r²SCAN run on IrZn₇ (Fm-3m) finished: Fermi-level DOS projected onto Ir 5d orbitals (per eV per Ir atom) = 0.76, Fermi-level DOS projected onto Zn 3d orbitals (per eV per Zn atom) = 0.010
r²SCAN run on CaCu₂Si₂ (I4/mmm) finished: Fermi-level DOS projected onto Ca 3d orbitals (per eV per Ca atom) = 0.24, Fermi-level DOS projected onto Cu 3d orbitals (per eV per Cu atom) = 0.12, Fermi-level DOS projected onto Si 3p orbitals (per eV per Si atom) = 0.36
r²SCAN run on YMo2Si2C (P4/mmm) finished: Fermi-level DOS projected onto Y 4d orbitals (per eV per Y atom) = 0.33, Fermi-level DOS projected onto Mo 4d orbitals (per eV per Mo atom) = 0.86, Fermi-level DOS projected onto Si 3p orbitals (per eV per Si atom) = 0.19, Fermi-level DOS projected onto C 2p orbitals (per eV per C atom) = 0.19
r²SCAN run on AcPdSi₃ (I4mm) finished: Fermi-level DOS projected onto Ac 6d orbitals (per eV per Ac atom) = 0.18, Fermi-level DOS projected onto Ac 5f orbitals (per eV per Ac atom) = 0.090, Fermi-level DOS projected onto Pd 4d orbitals (per eV per Pd atom) = 0.11, Fermi-level DOS projected onto Si 3p orbitals (per eV per Si atom) = 0.19